PBEsol run on F6FePb (R-3, No. 148), using the FeSnF6 cell parameters (remark: doubtful) finished: frequency of the lowest Γ-point optical mode (negative values denote imaginary frequencies) = 86.85 cm^-1
HSE06 run on BaCs2Nb2O7 (C2/m, No. 12) finished: theoretical electronic band gap = 3.4 eV
HSE06 run on BaCdSiSe4 (Ama2) finished: theoretical electronic band gap = 3.0 eV
r2SCAN+rVV10 run on Te4O9 (R-3) finished: n(Te 5s) per atom summed over filled states = 1.2, DOS-weighted average of E − E_VBM over occupied Te 5s states = -8.11 eV, n(Te 5p) per atom summed over filled states = 1.7, DOS-weighted average of E − E_VBM over occupied Te 5p states = -4.54 eV, n(O 2p) per atom summed over filled states = 5.0, DOS-weighted average of E − E_VBM over occupied O 2p states = -2.64 eV
r2SCAN+rVV10 run on hexagonal MoTe2(0001) covered by orthorhombic Mg2SiO4(100) finished: work of separation W_sep = 0.43 J/m2, shortest interatomic distance across the interface = 2.91 Å, potential step due to the interface dipole = 0.21 eV
r²SCAN run on La5Ir2In2 (Cmce) finished: plasma frequency = 2.20 eV, rms Fermi velocity ⟨v_F²⟩^(1/2) = 2.69 ×10⁵ m/s, λ × ρ_0 = 29.4 ×10⁻¹⁶ Ω m², lowest Drude plasma frequency = 1.82 eV, maximum Drude plasma frequency = 2.57 eV, product of resistivity and electron mean free path along the most favourable axis = 22.5 ×10⁻¹⁶ Ω m²
HSE06+D3 run on Br6C6 (P21/c, No. 14), -1.5% biaxial strain parallel to (100) finished: effective mass of electrons = 0.61 m_0
HSE06 with spin–orbit coupling run on CuInMgTe3 (Cm, No. 8) finished: S (undoped, τ ∝ 1/DOS, 600 K) = -990 uV/K, S (undoped, τ ∝ 1/DOS, 900 K) = -647 uV/K
r²SCAN run on ZrFe4Zn (F-43m) finished: R(450 nm) = 46 %, R(550 nm) = 58 %, R(633 nm) = 55 %, R(650 nm) = 55 %
r²SCAN run on Ba2Cu3LiO6 (Fmmm, No. 69) finished: Néel temperature = 19 K, T_ord (mean field) = 76 K, Curie–Weiss θ = 47 K, spin wave (SW) bandwidth W_SW = 71 meV, spin-wave velocity v_sw (maximum) = 3.7 km/s
HSE06 with spin–orbit coupling run on CFSr (C2/m, No. 12), negative charge carriers (e⁻) finished: thermopower at 300 K for a doping level of 1e+18 cm⁻³ = -558 uV/K, thermopower at 300 K for a doping level of 1e+19 cm⁻³ = -361 uV/K, thermopower at 300 K for a doping level of 1e+20 cm⁻³ = -176 uV/K, thermopower at 300 K for a doping level of 1e+21 cm⁻³ = -56 uV/K
r²SCAN run on zinc blende AsGa, Te replacing Ga (Te_Ga), 1 of 27 replaced finished: theoretical occupied-unoccupied gap = 0.000 eV
r²SCAN run on NbO8ScSi2 (I-4m2, No. 119), for T = 600 K finished: intragranular κ_lat along the a axis (grain size 100 nm) = 5.7 W/(m K), lattice contribution to the thermal conductivity along b within one grain of size 100 nm = 5.7 W/(m K), intragrain lattice thermal conductivity along c for a grain size of 100 nm = 6.9 W/(m K)
r2SCAN with spin–orbit coupling run on kesterite Cu2Se4SnZn, negative charge carriers (e⁻) (remark: The undoped crystal's own electrons and holes change the coefficient by 10 μV/K or more up to 10¹⁸ per cm³ at 300 K, up to 10¹⁹ at 600 K and up to 10¹⁹ at 900 K, and the second set's often at heavier doping and lower temperature too. Those values hang on the gap, and on giving electrons and holes the same relaxation time. r2SCAN usually makes a gap too narrow. HSE06 gives these bands a gap of 0.75 eV) finished: (PF/τ)_max (300 K) = 3.8 ×10¹⁰ W/(m K² s), (PF/τ)_max (600 K) = 12 ×10¹⁰ W/(m K² s), (PF/τ)_max (900 K) = 23 ×10¹⁰ W/(m K² s)
r²SCAN run on Au8BaSn3Sr2 (C2/m, No. 12) finished: plasma frequency = 3.80 eV, rms Fermi velocity ⟨v_F²⟩^(1/2) = 5.82 ×10⁵ m/s, λ × ρ_0 = 21.0 ×10⁻¹⁶ Ω m², lowest Drude plasma frequency = 3.11 eV, maximum Drude plasma frequency = 4.43 eV, product of resistivity and electron mean free path along the most favourable axis = 15.6 ×10⁻¹⁶ Ω m²
r2SCAN+rVV10 with HSE06 band edges run on W(110) on C(111) (diamond structure) finished: Schottky barrier to the conduction band = 4.16 eV